Calculated properties

| Formula | Symmetry | Functional | Remark | Result |
|---|---|---|---|---|
| cubic perovskite NbSrO3 | Pm-3m, cubic | MACE-MPA-0 (machine-learned potential) | - | cell volume 67.86 Å³; number of formula units Z 1 |
| Mo8W | I4/mmm, tetragonal | EAM (force field) | - | cell volume (18 atoms) 282.3 Å³ |
| Mn4AgO8 | R-3m, rhombohedral | MACE-MPA-0 (machine-learned potential) | - | cell volume V (hexagonal axes) 529.0 Å³; number of atoms in the cell 39 |
| Rh4Np3P4 | Immm, orthorhombic | r2SCAN | - | volume of the conventional unit cell 371.6 Å³; number of atoms in the cell 22 |
| NH4ScF4 | Pnma | r²SCAN+rVV10 | - | unit cell volume (Z = 8) 828.8 Å³ |
| Zr3Sc3Rh4In6 | Amm2 | MACE-MPA-0 (machine-learned potential) | - | unit cell volume 644.1 Å³; number of formula units Z 2 |
| MoWSrBaO8 | I-4, tetragonal | r2SCAN | - | unit cell volume (24 atoms) 377.7 Å³ |
| scheelite-type KO4I | - | PET-OMAD-S (machine-learned potential) | - | cell volume V (Z = 4) 422.4 Å³ |
| KLi2AcI6 | R3 | r²SCAN+rVV10 | - | cell volume (hexagonal axes, 30 atoms) 1161 Å³ |
| BiFePb2O6 | Fm-3m, cubic | PBEsol | not the ground state | cell volume 538.6 Å³; number of atoms in the cell 40 |
| KCs2Sb2Cl9 | P-3m1, trigonal | r²SCAN+rVV10 | - | cell volume (Z = 1) 440.7 Å³ |
| Al2ScGaB2N6 | Cm, monoclinic | PET-OMAD-S (machine-learned potential) | - | cell volume V (24 atoms) 246.3 Å³ |
| CrS2 | R-3m, rhombohedral | rev-vdW-DF2 | doubtful | cell volume (hexagonal axes, 9 atoms) 155.3 Å³ |
| Pt2Ag | P-3m1 | r²SCAN+D4 | - | unit cell volume (3 atoms) 46.83 Å³ |
| Li4MgCdCo2N4 | Pm | LDA | not the ground state | unit cell volume 114.2 Å³; number of formula units Z 1 |
| orthorhombic perovskite NbAgO3 | Pbcm, orthorhombic | revPBE | - | cell volume V (Z = 8) 521.6 Å³ |
| monoclinic wolframite-type WCuO4 | P2/c, monoclinic | r²SCAN+U | - | cell volume (Z = 2) 130.9 Å³ |
| KIn(TeO3)2 | Pnma | optB88-vdW | - | unit cell volume (40 atoms) 646.0 Å³ |
| LiCuCdGeS4 | I-4 | HSEsol | - | cell volume V (16 atoms) 323.4 Å³ |
| Hf3Ge | I-4, tetragonal | PBEsol | - | conventional cell volume (Z = 8) 633.0 Å³ |
| Cd2GeSiAs4 | I-42m, tetragonal | PET-MAD-S 1.6 (machine-learned potential) | - | cell volume V 396.3 Å³; number of formula units Z 2 |
| BaGe | Cmcm | PBEsol | - | unit cell volume (8 atoms) 252.7 Å³ |
| In4Ag | I41/a, tetragonal | PBEsol | - | volume of the conventional unit cell (Z = 4) 478.9 Å³; volume per atom 23.94 Å³ |
| Sc23TlSe24S24 | P1, triclinic | r2SCAN | - | cell volume V 1560 Å³; number of atoms in the cell 72; volume per atom 21.67 Å³ |
| V3Ge5 | Pnna | r2SCAN | - | conventional cell volume (Z = 4) 498.2 Å³ |
| AgScBa2O4 | P4/mmm, tetragonal | LDA | - | unit-cell volume (Z = 1) 134.9 Å³ |
| KP3O8 | Pnma, orthorhombic | r2SCAN | - | unit cell volume 738.2 Å³; number of atoms in the cell 48 |
| CoVGe | I4mm, tetragonal | PBEsol | - | unit cell volume (Z = 2) 72.39 Å³ |
| C23H11F5Se2S2 | P-1 | HSE06+D3(BJ) | - | volume of the unit cell (Z = 2) 1024 Å³ |
| WTaGe2Si2 | Cm, monoclinic | PBE | - | unit cell volume (12 atoms) 182.1 Å³ |
| AgAuC4N4 | P2/c, monoclinic | r2SCAN | - | conventional cell volume 393.0 Å³; number of formula units Z 2 |
| SnZnCu2S4 | Ama2, orthorhombic | r2SCAN | - | volume of the conventional unit cell (Z = 4) 639.5 Å³; volume per atom 19.99 Å³ |